Simulation summary

Compound, Symmetry, Method, Static Kurtz–Perry effective NLO coefficient dKP [pm/V], Largest zero-frequency second-harmonic coefficient d for co-polarized fields [pm/V]
WRbO3F, "Cm, no. 8", "r2SCAN, static, by perturbation theory", 10.90, 18.13